Simulation summary

Compound	Symmetry	System	Method	Remark	Result	experiment
RbCa2InI6	Pmn21	-	r²SCAN+rVV10	-	cell volume per atom 41 Å^3/atom	-
YP5O14	C2/c	-	r2SCAN meta-GGA	-	magnetization M 0.0 μ_B/atom	-
SmO(OH)	R3m	-	r2SCAN meta-GGA	4f moments left out	magnetization M 0.0 μ_B/atom	-
La3CuSiS7	P63	-	r2SCAN meta-GGA	-	magnetization M 0.0 μ_B/atom	-
Li2Ca4Si2O9	I-42m	-	r2SCAN meta-GGA	-	cell volume per atom 12 Å^3/atom	-
HgO	P42/ncm	gap: HSE06, wavelength: 589, thickness: 500	an independent-particle absorption spectrum (r²SCAN, shifted to HSE06's gap)	-	theoretical optical absorption edge minus bandgap 0.99 eV; polarization anisotropy of the absorption onset 0.49 eV; α at λ = 589 nm 0.00 per μm; maximum theoretical power conversion efficiency (PCE) of a solar absorber layer 500 nm thick 3.9 %; refractive index at 589 nm 2.37; birefringence at 589 nm 0.050	HgO (Pnma): refractive index = 2.5 (293 K); HgO (montroydite, Pnma): size of the birefringence = 0.28 (at 671 nm, greatest minus least index, Li light)
LaIrZnSnSi	P4/nmm	-	r2SCAN meta-GGA	-	formation energy from the elements -0.8 eV per atom	-
Rb2IBr	P4/mmm	-	DFT (PBEsol)	-	isotropic aggregate V_S 1.302 km s⁻¹; Debye temperature from elastic constants 121.9 K	-